Calculated properties

formula, space group, case, method, electron-phonon mass enhancement parameter λ
LaRhPdGe2, P4/nmm, -, linear response in r²SCAN, 0.41
LaB, Cmcm, spin-orbit: if heavy, linear response in r²SCAN, 0.56
CoSi2P3, Imm2, -, linear response in PBEsol, 0.51